Simulation summary

- Ge3SiO8 [P2]: rigid-ion Morse (force field) conventional cell volume 109.5 Å³, number of formula units Z 1
- MgAlSiN3 [Cc]: r2SCAN conventional cell volume (Z = 4) 252.7 Å³, volume per atom 10.53 Å³
- BiSbSeTe2 [Cm]: r2SCAN+D3(BJ) conventional cell volume (30 atoms) 958.2 Å³, volume per atom 31.94 Å³
- Zn3HgSTe3 [Pmm2]: LDA conventional cell volume 212.2 Å³, number of formula units Z 1
- MoWO6 [P4mm]: PET-MAD-S 1.6 (machine-learned potential) conventional cell volume 112.5 Å³, number of atoms in the cell 8
- Ta2Fe3Ni [R-3m]: r2SCAN conventional cell volume (hexagonal axes) 233.4 Å³, number of formula units Z 3, volume per atom 12.97 Å³
- HoAg8Al7O16 [P-3m1]: r2SCANh conventional cell volume (Z = 1) 370.2 Å³
- t-hafnium dioxide: PBEsol conventional cell volume (6 atoms) 64.74 Å³, volume per atom 10.79 Å³
- Fe3Rh [P4/mmm]: r2SCAN conventional cell volume (Z = 1) 50.28 Å³, volume per atom 12.57 Å³
- cubic titanium monocarbide: MS2 conventional cell volume (Z = 4) 81.00 Å³
- Ga2Y2BN5 [Imm2]: r2SCAN conventional cell volume (Z = 2) 250.4 Å³
- Ag3In2 [P-3m1]: AM05 conventional cell volume (5 atoms) 102.1 Å³